r²SCAN+U predicts that potassium tetrafluorocobaltate(II) (K2CoF4) (space group C2/m) has a K RMS displacement per axis at 298 K of 0.127 Å, a Co RMS displacement per axis at 298 K of 0.086 Å and a F RMS displacement per axis at 298 K of 0.133 Å.